Simulation summary

1. CaZn (space group R-3m, No. 166), substitutional lithium on the zinc site (Li_Zn), 1 in 14: GGA-PBEsol density of states within about 0.4 eV of the Fermi energy 0.774 states/eV per atom
2. La2Ni3P4 (space group P-4m2, No. 115), substitutional cobalt on the nickel site (Co_Ni) (site 3 of 3), 1 in 12: AM05 density of states within about 0.4 eV of the Fermi energy 0.460 states/eV per atom
3. Cr3N (space group P312, No. 149), neutral chromium-on-nitrogen antisite defect (Cr_N), 24-atom cell: r2SCAN+rVV10 density of states within about 0.4 eV of the Fermi energy 0.893 states/eV per atom
4. NbW2Mo9 (space group Immm, No. 71): r2SCAN-L density of states within about 0.4 eV of the Fermi energy 0.577 states/eV per atom
5. L10 MnPd, +1% biaxial strain in the (001) plane: SOGGA density of states within about 0.4 eV of the Fermi energy 0.516 states/eV per atom, maximum zone-centre phonon frequency ω_max of the modelled cell 229.5 1/cm, maximum site-projected spin moment 3.655 μ_B, strain energy per atom 1.258 meV atom⁻¹, avg. in-plane stress (+ = tension) 1.556 GPa [measured: unstrained MnPd (CuAuI type, P4/mmm): ordered moment = 4.4 μB (for Mn, 298 K, neutron diffraction)]
6. Sc7P3 (space group P63mc, No. 186), substitutional niobium on the scandium site (Nb_Sc) (site 1 of 3), 1 in 28: GGA-PBEsol density of states within about 0.4 eV of the Fermi energy 0.953 states/eV per atom
7. Ni3Ga (space group Pm-3m, No. 221): PBEsol+SOC density of states within about 0.4 eV of the Fermi energy 1.047 states/eV per atom, maximum site-projected spin moment 0.254 μ_B, largest single-atom μ_orb (magnitude) 0.016 μ_B
8. Fe6Co2MnNi (space group P4mm), P4mm order with 0% unlike pairs: r2SCAN meta-GGA density of states within about 0.4 eV of the Fermi energy 0.541 states/eV per atom, spin polarization near the Fermi level -48.85 %, maximum site-projected spin moment 3.399 μ_B